First-principles data

With HSE06, we obtain for C14H15N3O (space group P21) a theoretical smallest direct band-gap energy Eg,dir of 4.53 eV and a theoretical band gap with SOC of 4.44 eV.
With HSE06, we obtain for monoclinic Br6PtSr (space group C2/c, no. 15) a theoretical smallest direct band-gap energy Eg,dir of 2.45 eV, a theoretical band gap with SOC of 2.34 eV and a theoretical minimum direct band gap with spin-orbit coupling of 2.38 eV.
Calculations on monoclinic BaBeS4U (space group P21/m, no. 11) with HSE06 yield a theoretical smallest direct band-gap energy Eg,dir of 1.94 eV.
With HSE06+D3, we obtain for ZnBe2Te3 (space group Imm2) a theoretical smallest direct band-gap energy Eg,dir of 2.77 eV, a ρ_calc of 5.57 g cm⁻³ and a decomposition energy ΔEd (compound minus competing phases) of 13 meV per atom.
Calculations on CaBeSbH (space group P3m1) with HSE06 yield a theoretical smallest direct band-gap energy Eg,dir of 2.50 eV.
With HSE06, we obtain for triclinic C9H3F5O2 (space group P-1, no. 2) a theoretical smallest direct band-gap energy Eg,dir of 3.64 eV and a theoretical band gap with SOC of 3.60 eV.
With r2SCAN+U, we obtain for monoclinic LuO3Ti (space group Cc, no. 9) a theoretical smallest direct band-gap energy Eg,dir of 0.97 eV.
Calculations on PdRhF6 (space group P21/c) with HSE06 yield a theoretical smallest direct band-gap energy Eg,dir of 1.69 eV.
Calculations on monoclinic C14H10F4I2N6 (space group P21/c, no. 14) with r2SCAN+rVV10 yield a theoretical smallest direct band-gap energy Eg,dir of 2.83 eV and a theoretical band gap with SOC of 2.83 eV.
With PBE0, we obtain for orthorhombic Li2Mo2O11Se2 (space group Pmn21, no. 31) a theoretical smallest direct band-gap energy Eg,dir of 4.58 eV.
Calculations on triclinic GeInNi2O6 (space group P1, no. 1) with HSE06 yield a theoretical smallest direct band-gap energy Eg,dir of 2.12 eV.
With HSE06, we obtain for C18H12Cl3OP (space group P-1) a theoretical smallest direct band-gap energy Eg,dir of 4.50 eV and a theoretical band gap with SOC of 4.48 eV.